Formula; Space group; Method; Result
tetragonal AgTmTe2; -; GGA-PBEsol; unit cell volume (8 atoms) 225.0 Å³
Er3O3SeCl; P4/nmm; vdW-DF-cx; cell volume (16 atoms) 263.7 Å³
PuCm2O6; P-3m1; r2SCAN+U; "cell volume V 119.1 Å³; number of atoms in the cell 9"
Fe9(OH)27·5H2O; P1; r2SCAN+U+rVV10; "unit-cell volume 610.7 Å³; number of atoms in the cell 78"